DFT results

r2SCAN with HSE06 band edges gives N on O's site in AgGeSbO5 [C2/c] (site 8f at 0.11 0.2 0.62) a unpaired electrons (charge 0) of 1 and a unpaired electrons (charge -1) of 0.00. r2SCAN with HSE06 band edges gives the vanadium self-interstitial in tetragonal scheelite bismuth vanadate (remark: further charges may be stable) a unpaired electrons (charge +5) of 0.00, a unpaired electrons (charge +3) of 2, a unpaired electrons (charge +2) of 3, a unpaired electrons (charge +1) of 2, a unpaired electrons (charge 0) of 3 and a unpaired electrons (charge -1) of 4.